We ran GGA-PBEsol on W7Ti (P-4m2, #115) and found that its near-Fermi-level density of states (DOS, window half-width ≈ 0.2 eV) is 0.657 states/eV per atom.
When a sheet of ZnIn2S4 (two layers, turned 180°, S over a deeper S) is calculated with GGA-PBEsol (remark: doubtful), the near-Fermi-level density of states (DOS, window half-width ≈ 0.2 eV) is 0.120 states/eV per atom.